compound  symmetry  method  remark  total-energy difference E − E(ordered P-6) [meV atom⁻¹]
CuMg3RhY3Zn  No. 190  GAM  doubtful: it includes the strain energy of another functional's geometry  13.90